orthorhombic PrIrGe (praseodymium iridium germanide) (space group Pnma) was studied in r2SCAN meta-GGA, where its unscreened Drude ħω_p equals 2.34 eV, its smallest eigenvalue of the unscreened plasma frequency tensor equals 2.11 eV, its ħω of the lowest plasmon equals 15.90 eV, its solar absorptance of an opaque sample equals 50 %, its visible light transmission (VLT) through a 10 nm film equals 28 % and its width of the energy range where the principal components of Re ε differ in sign equals 0.00 eV.
orthorhombic RbCuZrS3 (rubidium copper zirconium sulfide) (space group Cmcm) was studied in r2SCAN+D3, where its E_form equals -1.50 eV atom⁻¹.